DFT results

r²SCAN gives GaAgMg$_3$ [C2/m] a unit cell volume (20 atoms) of 384.0 Å³ and a volume per atom of 19.20 Å³. LDA gives Zn$_6$S$_3$Se$_2$Te [P3m1] a unit cell volume (12 atoms) of 253.2 Å³. HSE06 predicts that Ag2Ni5 [I4/mmm] (remark: doubtful: the cell isn't fully relaxed) has a unit cell volume of 181.3 Å³ and a number of atoms in the cell of 14. rev-vdW-DF2 gives PbSn$_3$Te$_4$ [Pm$\bar{3}$m] a unit cell volume of 274.1 Å³ and a number of atoms in the cell of 8. r²SCAN gives Al$_7$C$_3$N$_3$ [P6$_3$mc] a unit cell volume (26 atoms) of 288.3 Å³. PBEsol predicts that In$_3$Au$_2$Ni [P3m1] has a unit cell volume (Z = 1) of 121.1 Å³. rVV10 predicts that neon [Fm$\bar{3}$m] (remark: doubtful: two programs disagree under rVV10) has a unit cell volume (4 atoms) of 74.07 Å³. r²SCAN predicts that BaGa2GeTe5 [P-1] has a unit cell volume (Z = 8) of 2590 Å³. r2SCAN+rVV10 predicts that aluminium antimonide has a unit cell volume of 233.6 Å³, a number of atoms in the cell of 8 and a volume per atom of 29.20 Å³. PBEsol gives NbSi$_3$C$_3$Sn [Pm] a unit cell volume of 109.0 Å³ and a number of formula units Z of 1. PBEsol gives AlGaSrS$_4$ [P4/nbm] a unit cell volume (Z = 2) of 320.6 Å³. HISS predicts that Rb$_2$Si$_3$Te$_5$ [C2/m] has a unit cell volume (20 atoms) of 697.0 Å³. r²SCAN gives Al$_3$SbTe$_2$ [I4/mmm] a unit cell volume of 292.2 Å³ and a number of formula units Z of 2. r²SCAN gives ZnCaSi [P6$_3$/mmc] a unit cell volume (6 atoms) of 126.3 Å³. optPBE-vdW predicts that Ga$_6$NiEu [P4/mmm] has a unit cell volume of 149.3 Å³ and a number of atoms in the cell of 8. PBEsol predicts that europium hydride chloride [P4/nmm] has a unit cell volume (Z = 2) of 104.0 Å³. PBEsol gives B2 PdCa a unit cell volume (Z = 1) of 42.02 Å³. HSE06+D3(BJ) predicts that Ta4C2SeS3 [Pm] has a unit cell volume of 153.0 Å³, a number of formula units Z of 1 and a volume per atom of 15.30 Å³. r²SCAN gives Ga$_3$La$_3$Si [Imm2] a unit cell volume of 361.1 Å³ and a number of atoms in the cell of 14. PET-OMat-S (machine-learned potential) gives Pd$_3$Co [R$\bar{3}$m] a unit cell volume (hexagonal axes) of 172.3 Å³ and a number of atoms in the cell of 12. PBE gives Cs$_2$ClBr [R$\bar{3}$m] a unit cell volume (hexagonal axes) of 567.4 Å³, a number of formula units Z of 3 and a volume per atom of 47.28 Å³. PBEsol+U gives dizinc titanate [Imma] a unit cell volume (28 atoms) of 304.1 Å³. PET-MAD-S 1.6 (machine-learned potential) gives AlMo$_4$Si$_3$Ge$_4$ [Imm2] a unit cell volume (24 atoms) of 342.7 Å³. MACE-MPA-0 (machine-learned potential) predicts that silver(I) sulfide [Fm$\bar{3}$m] has a unit cell volume (Z = 4) of 243.4 Å³. HSE06 gives Y$_3$GeC [Pm$\bar{3}$m] a unit cell volume (5 atoms) of 110.8 Å³. MS1 predicts that Heusler Rh$_2$LiSi has a unit cell volume of 187.7 Å³ and a number of formula units Z of 4. r²SCAN predicts that RhSiS [P2$_1$/c] has a unit cell volume of 187.0 Å³, a number of atoms in the cell of 12 and a volume per atom of 15.58 Å³. HSE06 predicts that GaIn$_3$Ba$_2$O$_8$ [P3] has a unit cell volume of 259.4 Å³, a number of formula units Z of 1 and a volume per atom of 18.53 Å³. r2SCAN+rVV10 predicts that Sillén X1 phase BiBaO$_2$Br has a unit cell volume of 453.6 Å³, a number of formula units Z of 4 and a volume per atom of 22.68 Å³. r2SCAN+rVV10 gives Si$_4$SeS$_3$ [P$\bar{1}$] a unit cell volume of 321.0 Å³ and a number of formula units Z of 2. r²SCAN gives SnPd$_4$U [F$\bar{4}$3m] (remark: doubtful) a unit cell volume (24 atoms) of 436.3 Å³. PET-MAD-S 1.6 (machine-learned potential) predicts that AlRu$_2$Nb [Fm$\bar{3}$m] has a unit cell volume of 233.5 Å³, a number of atoms in the cell of 16 and a volume per atom of 14.60 Å³.